DFT results

With DFT (r2SCAN), we obtain for La2ONBr (space group C2/m, #12) a ΔE_hull of 21 meV atom⁻¹, a cohesive energy (E_coh) of 5.95 eV per atom and a crystal density of 5.58 g/cm^3.